formula	symmetry	method	total magnetic moment per formula unit [μB]
FeRhCoGa	F-43m, cubic	r2SCAN	5.00
SrFeSbO5	Pbam, orthorhombic	r2SCAN	0.00